- Ta2NbCN2 [Pm]: DFT-PBEsol cell volume 68.87 Å³, number of formula units Z 1, volume per atom 11.48 Å³
- orthorhombic BaSbF5 [Pbcm, orthorhombic]: DFT (r2SCAN) conventional cell volume (Z = 4) 491.4 Å³